Calculated properties

| compound | symmetry | case | theory | remark | result |
|---|---|---|---|---|---|
| Ge2SeS3 | Cm, No. 8 | - | HSE06 | - | calculated least direct gap 2.77 eV; calculated band gap with spin-orbit coupling 2.66 eV |
| amorphous Fe64Cr10Co5P21 alloy | - | - | r2SCAN | a learned potential made the glass | density 6.964 g/cm³; mean coordination 12.1; mean bond length 2.576 Å; formation energy -0.0891 eV/atom |
| C6H18Cl2N6Pt | P2_1/c, No. 14 | - | r2SCAN+rVV10 | - | electron density of states mass 14 m_e; effective density of conduction states at 300 K 1.3e+21 per cm³; distance to the next conduction band 0.00 eV; hole mass 12 m_e; hole density of states mass 12 m_e; effective density of valence states at 300 K 1e+21 per cm³ |
| V4PdO9 | P4/n, No. 85 | - | r2SCAN+U | - | lead of the best altermagnetic order over the best other -1.0 meV per magnetic atom |
| C12H13F3N2O5 | P1 | - | r2SCAN+rVV10 | - | elastic constant (C45) 7.6 GPa; elastic constant (C46) -2.6 GPa; elastic constant (C56) -1.4 GPa |
| CdK4Cl6 | R-3c, No. 167 | (10-11) slab, top layer Cl, then 2 K, from the bulk band edges | HSE06 | - | surface electron affinity 1.28 eV |
| NiPd2Cu2Au | P4/mmm | - | r2SCAN | - | largest atomic moment 1.03 μB; magnetisation 0.19 T; size of the spin polarisation at Fermi level 54 %; lead of parallel spins over the best other order 5.9 meV per magnetic atom |
| Sc4Se3O4 | Amm2, No. 38 | - | OFR2 | - | volume 15.1 Å³ per atom |